{"compound": "ScZnAlO4", "space_group": "R3m, rhombohedral", "method": "rVV10", "unit cell volume (hexagonal axes) [Å³]": 235.6, "number of formula units Z": 3}
{"compound": "NbW4Si10", "space_group": "I4/mmm, tetragonal", "method": "GGA-PBEsol", "unit cell volume [Å³]": 406.8, "number of formula units Z": 2, "volume per atom [Å³]": 13.56}
{"compound": "Ta2SbSe2", "space_group": "P21/m", "method": "r2SCAN+rVV10", "unit cell volume (10 atoms) [Å³]": 212.1}
{"compound": "Ti2WMoS8", "space_group": "Pmm2, orthorhombic", "method": "rev-vdW-DF2", "unit cell volume [Å³]": 220.8, "number of atoms in the cell": 12, "volume per atom [Å³]": 18.40}
{"compound": "KBaRuO4", "space_group": "P4/nmm, tetragonal", "method": "r²SCAN", "unit cell volume [Å³]": 208.6, "number of atoms in the cell": 14, "volume per atom [Å³]": 14.90}
{"compound": "Pd6Cu", "space_group": "C2/m, monoclinic", "method": "r²SCAN", "unit cell volume (14 atoms) [Å³]": 202.8, "volume per atom [Å³]": 14.49}
{"compound": "CsCl-type PtAl", "method": "GGA-PBEsol", "unit cell volume (Z = 1) [Å³]": 28.66}
{"compound": "YRe2SiC", "space_group": "Cmcm, orthorhombic", "method": "PET-MAD-S 1.6 (machine-learned potential)", "unit cell volume [Å³]": 309.6, "number of formula units Z": 4}
{"compound": "CaMo2O4", "space_group": "I41/amd, tetragonal", "method": "GGA-PBEsol", "unit cell volume (28 atoms) [Å³]": 317.8, "volume per atom [Å³]": 11.35}
{"compound": "LaRh2As2", "space_group": "P4/nmm, tetragonal", "method": "GGA-PBE", "unit cell volume [Å³]": 188.7, "number of formula units Z": 2, "volume per atom [Å³]": 18.87}
{"compound": "Cs2RbAu3P2", "space_group": "R-3m, rhombohedral", "method": "r2SCAN+rVV10", "unit cell volume (hexagonal axes) [Å³]": 739.0, "number of formula units Z": 3}
{"compound": "Ta2RuN3", "space_group": "P-6, hexagonal", "method": "MACE-MPA-0 (machine-learned potential)", "unit cell volume [Å³]": 65.74, "number of formula units Z": 1, "volume per atom [Å³]": 10.96}